First-principles data

crystal & symmetry & theory & density [g/cm³] & energy above competing phases [meV/atom] & cohesive energy [eV/atom] & states at Fermi level [per eV per atom] \\
\hline
La5Ca4Ge10 & Cmmm & r2SCAN & 5.39 & 42 & 4.34 & 0.50 \\